formula; space group; system; method; isomer shift against α-iron (Fe) [mm/s]; quadrupole splitting (Fe) [mm/s]; field gradient Vzz (Fe) [×10²¹ V/m²]; field gradient's asymmetry (Fe)
FeIr3Al4; P4/mmm; 57Fe Mössbauer spectrum; r2SCAN; 0.27; 0.34; 2.07; 0.00